At the r2SCAN level, a dilute Cr solute in PrRhIn5 [P4/mmm] (remark: it replaces Rh; 4f moments left out) shows an enthalpy of solution at saturation of 0.38 eV, a ΔV of 7.7 Å³ per solute atom and a magnetic moment of the solute atom of 3.4 μ_B.
According to r2SCAN, a dilute Mn solute in CoPt3 [Pm-3m] (remark: it replaces Co) has an enthalpy of solution at saturation of 0.09 eV, a ΔV of 2.0 Å³ per solute atom and a magnetic moment of the solute atom of 4.1 μ_B.
At the r2SCAN level, a dilute Au solute in Y8Si11 [Imm2] (remark: it replaces Si) shows an enthalpy of solution at saturation of 0.32 eV and a ΔV of 9.9 Å³ per solute atom.
At the r2SCAN level, dilute zirconium at the aluminum position in Al$_8$C$_3$N$_4$ [No. 166] shows an enthalpy of solution at saturation of 1.32 eV and a ΔV of 7.8 Å³ per solute atom.